Computed values

Calculations on Ca3V2Si4O14 (C2/c) with r2SCAN+U yield an energy above hull of 44 meV/atom and a density of 3.43 g/cm³.